Ac₂Fe₃Si₄ in No. 63, double counting: fixed, bands: pbesol, kelvin: 600 by PBEsol+DMFT at 600 K with a fixed double counting, paramagnetic → DMFT-calculated electronic gap of the paramagnet 0.0 eV, m*/m_DFT from DMFT 1.53, Sommerfeld constant per formula unit calculated within DMFT 26.0 mJ/(mol K²), largest PM-state long-lived site magnetic moment along one axis calculated with DMFT 0.60 μ_B, highest DMFT-calculated instantaneous local moment along the quantization axis 1.89 μ_B